Compound, Symmetry, Method, Result
Os2B, P6_3/mmc, r2SCAN, unit cell volume (Z = 2) 69.54 Å³
ZrIn2F6, P-3m1, r2SCAN+rVV10, conventional cell volume 157.8 Å³; number of atoms in the cell 9; volume per atom 17.53 Å³